| crystal | symmetry | method | result |
|---|---|---|---|
| BePo | P63mc | r2SCAN, harmonic, at constant volume | constant-volume heat capacity at 298 K (r2SCAN, harmonic approximation) 42.6 J/(mol K) |
| cubic ordered Zn<sub>0.75</sub>Hg<sub>0.25</sub>Te | P-43m | DFT-PBEsol | average linear thermal expansion coefficient at 300 K 7.822 ppm/°C; thermodynamic Grüneisen parameter γ<sub>th</sub> at 300 K 0.833; heat capacity at constant pressure (300 K) 48.62 J/(mol K); entropy S at T = 298.15 K 87.84 J/(mol K) |